Calculated properties

According to QSGW, KRbO2 [#44] has a least direct gap by QSGW of 6.81 eV.